Simulation summary

OFR2 predicts that Ba3CaRu2S9 (P-3m1, trigonal) has an E_f of -1.2 eV per atom.
r2SCAN gives Cs2BaSrH6 (P21/c) an E_f of -0.4 eV per atom.
PET-OMat-S (machine-learned potential) predicts that Ni6Al (R-3, rhombohedral) has an E_f of -0.1 eV per atom.
r2SCAN+U predicts that Cu5Mg4Te3O18 (C2/c) has an E_f of -1.6 eV per atom.
r2SCAN gives SrSnGeO5 (C2/c) an E_f of -2.3 eV per atom.
r2SCAN+rVV10 predicts that PbSn3Br8 (R-3m, rhombohedral) has an E_f of -0.8 eV per atom.
r2SCAN gives ZrNb2Mo (P4/mmm, tetragonal) an E_f of 0.0 eV per atom.
r2SCAN gives Zn2ScAsO6 (C2/c) an E_f of -2.1 eV per atom.
r2SCAN-L predicts that Zr2NiAu (P4mm, tetragonal) (remark: doubtful: it includes the strain energy of another functional's geometry) has an E_f of -0.4 eV per atom.
r2SCAN0 predicts that L12 LaPd3 has an E_f of -1.0 eV per atom.
r2SCAN+rVV10 gives HfRu2Te6 (Pm) an E_f of -0.6 eV per atom.
r2SCAN predicts that La2S6O21 (P-1, triclinic) has an E_f of -1.9 eV per atom.